Q: What does DFT (r2SCAN) give for the Hf-Ga-Al compound Hf₂Ga₂Al (#43)?
A: The density of states at the Fermi level with spin-orbit coupling is 0.48 per eV per atom.